Computed values

Mg2NiRh2PdZn2 (P-4m2) / r2SCAN meta-GGA / volume: 14 Å³/atom